Calculated properties

HSE06+D3 gives CsWF6 (R-3) a volume of the unit cell (hexagonal axes) of 432.5 Å³ and a number of formula units Z of 3. rev-vdW-DF2 predicts that (SF3)(BF4) (trifluorosulfonium tetrafluoroborate) (P2_13) has a volume of the unit cell of 512.3 Å³ and a number of formula units Z of 4. DFT-r2SCAN gives Li3Mg2ReO6 (C2/m) a volume of the unit cell of 221.8 Å³ and a number of formula units Z of 2. DFT-r2SCAN predicts that Ta5Si3B (P6_3/mcm) has a volume of the unit cell of 261.5 Å³ and a number of formula units Z of 2. PBE+U predicts that Rb4NiSi2O7 (P-1) has a volume of the unit cell (Z = 1) of 271.9 Å³ and a volume per atom of 19.42 Å³. PET-OMat-S (machine-learned potential) gives K2Na2Zn3CdBi2Sb2 (Cm) a volume of the unit cell of 740.2 Å³, a number of atoms in the cell of 24 and a volume per atom of 30.84 Å³. TM gives NbZr2CN2 (Imm2) a volume of the unit cell of 141.7 Å³ and a number of formula units Z of 2. DFT-PBEsol predicts that Ti7W5 (Cmmm) has a volume of the unit cell of 382.5 Å³ and a number of formula units Z of 2. DFT-r2SCAN predicts that rosiaite-type lead metaantimonate has a volume of the unit cell of 132.4 Å³ and a number of atoms in the cell of 9. DFT-r2SCAN predicts that RbCu2F7 (Cmmm) has a volume of the unit cell (Z = 4) of 545.2 Å³. DFT-r2SCAN gives CaHg8 (I4/mmm) a volume of the unit cell of 454.5 Å³ and a number of formula units Z of 2. optB86b-vdW gives Na2Pb3S4 (R-3m) a volume of the unit cell (hexagonal axes) of 680.7 Å³ and a number of formula units Z of 3. DFT-r2SCAN gives Zr5Pt2In4 (Cmmm) a volume of the unit cell (22 atoms) of 460.7 Å³ and a volume per atom of 20.94 Å³. r2SCAN+U gives Li3NiF5 (R3m) a volume of the unit cell (hexagonal axes, 27 atoms) of 269.2 Å³ and a volume per atom of 9.970 Å³. BEEF-vdW predicts that Ti4PtCu (P4/mmm) has a volume of the unit cell of 95.78 Å³ and a number of atoms in the cell of 6. DFT-PBEsol gives Nb4TaC2N3 (P-6m2) a volume of the unit cell (Z = 1) of 108.9 Å³. r2SCAN+rVV10 gives Ac6PtI10 (P-1) a volume of the unit cell of 778.8 Å³ and a number of formula units Z of 1. DFT-r2SCAN predicts that Ag12AlSn3 (P4/mmm) has a volume of the unit cell (Z = 1) of 292.8 Å³ and a volume per atom of 18.30 Å³. DFT-PBE gives GdCu4In (F-43m) a volume of the unit cell (24 atoms) of 386.9 Å³. BLYP predicts that ordered Mg0.25Zn0.75O (Cm) has a volume of the unit cell (32 atoms) of 406.6 Å³. MS2 gives rocksalt strontium telluride a volume of the unit cell of 300.3 Å³ and a number of formula units Z of 4. DFT-r2SCAN predicts that YNi2RuGa4 (R-3m) has a volume of the unit cell (hexagonal axes, Z = 3) of 374.4 Å³. PET-OMAD-S (machine-learned potential) predicts that KLaTi2O6 (P4/mmm) has a volume of the unit cell of 118.8 Å³, a number of formula units Z of 1 and a volume per atom of 11.88 Å³. r2SCAN+rVV10 predicts that PbGeF6 (R-3) has a volume of the unit cell (hexagonal axes) of 294.2 Å³, a number of formula units Z of 3 and a volume per atom of 12.26 Å³.